TiTa6C3S6 (C2/m) / r2SCAN meta-GGA / electronic DOS at the Fermi energy 0.32 per eV per atom
ordered ScGe0.5Si0.5 (P21/m) / r2SCAN meta-GGA / electronic DOS at the Fermi energy 0.46 per eV per atom
Sc4PdPtCu2 (R-3m) / r2SCAN meta-GGA / electronic DOS at the Fermi energy 0.67 per eV per atom
Y3Zr3CuTe2 (P-62m) / r2SCAN meta-GGA / electronic DOS at the Fermi energy 0.76 per eV per atom
NbFe2Pt8 (C2/m) / r2SCAN meta-GGA / electronic DOS at the Fermi energy 0.66 per eV per atom
ordered ScMg1.5Zn1.5 (R3m) / r2SCAN meta-GGA / electronic DOS at the Fermi energy 0.37 per eV per atom
BaIrAl6 (P4/mmm) / r2SCAN meta-GGA / electronic DOS at the Fermi energy 0.36 per eV per atom
Sc6NiSb2 (P-62m) / r2SCAN meta-GGA / electronic DOS at the Fermi energy 0.66 per eV per atom
La5Rh2Ga (I4/mcm) / r2SCAN meta-GGA / electronic DOS at the Fermi energy 0.94 per eV per atom
CuZn2SnSe4 (I-42m) / r2SCAN+rVV10 / electronic DOS at the Fermi energy 0.37 per eV per atom
Sr6Zn2N (P21/c) / r2SCAN meta-GGA / electronic DOS at the Fermi energy 0.33 per eV per atom
Ti2VZnN (P4/mmm) / r2SCAN meta-GGA / electronic DOS at the Fermi energy 0.28 per eV per atom
YSc3Pd8Sn4 (R-3m) / r2SCAN meta-GGA / electronic DOS at the Fermi energy 0.42 per eV per atom
ScZr2Ru5B2 (P4/mbm) / r2SCAN meta-GGA / electronic DOS at the Fermi energy 0.62 per eV per atom
Zr5Si2Te2 (Cmce) / r2SCAN meta-GGA / electronic DOS at the Fermi energy 0.32 per eV per atom
Sr2MgGa3Sn4 (P-4m2) / r2SCAN meta-GGA / electronic DOS at the Fermi energy 0.29 per eV per atom
NiPt5Ag2 (I4/mmm) / r2SCAN meta-GGA / electronic DOS at the Fermi energy 0.81 per eV per atom
Y2Pt6Sn (C2/m) / r2SCAN meta-GGA / electronic DOS at the Fermi energy 0.40 per eV per atom
Nb2VRh (Ama2) / r2SCAN meta-GGA / electronic DOS at the Fermi energy 0.59 per eV per atom
Co3Rh2 (Immm) / r2SCAN meta-GGA / electronic DOS at the Fermi energy 0.72 per eV per atom
rock-salt YSe (Fm-3m) / r2SCAN meta-GGA / electronic DOS at the Fermi energy 0.50 per eV per atom
Mg3Rh2 (I4/mmm) / r2SCAN meta-GGA / electronic DOS at the Fermi energy 0.36 per eV per atom
PdSbSe3 (P21/m) / r2SCAN+rVV10 / electronic DOS at the Fermi energy 0.70 per eV per atom
Ba2PtAu3Sb4 (P-4m2) / r2SCAN+rVV10 / electronic DOS at the Fermi energy 0.39 per eV per atom
Sr3LaFe4O12 (Im-3m) / r2SCAN+U / electronic DOS at the Fermi energy 0.12 per eV per atom
Ba6Sr3In (P21/m) / r2SCAN meta-GGA / electronic DOS at the Fermi energy 0.71 per eV per atom
AuSn5Te4 (I4/mmm) / r2SCAN+rVV10 / electronic DOS at the Fermi energy 0.28 per eV per atom
CaAu6Si2 (P4/mmm) / r2SCAN meta-GGA / electronic DOS at the Fermi energy 0.28 per eV per atom
V4InGaC2 (P-6m2) / r2SCAN meta-GGA / electronic DOS at the Fermi energy 0.61 per eV per atom
Ba2Pd6CuSb (C2/m) / r2SCAN meta-GGA / electronic DOS at the Fermi energy 0.34 per eV per atom
Y4Rh3In (P4/mmm) / r2SCAN meta-GGA / electronic DOS at the Fermi energy 0.55 per eV per atom
V2Cr4Zn3C3 (C2/c) / r2SCAN meta-GGA / electronic DOS at the Fermi energy 0.53 per eV per atom